DFT results

Calculations on TiHfSi2 [Pmn2_1] with r2SCAN (remark: metallic, and in good metals electrons carry most of the heat) yield a Wiedemann–Franz estimate of κe at room temperature of 33 W/(m·K), a Pugh's ratio B/G of 1.50, a longitudinal wave speed cL of 6.32 km s⁻¹, a shear sound velocity of 3.76 km s⁻¹, a Debye-averaged speed of sound of 4.16 km s⁻¹, a Debye temperature θD of 493 K and a minimum lattice thermal conductivity κ_min of 1.2 W/(m·K).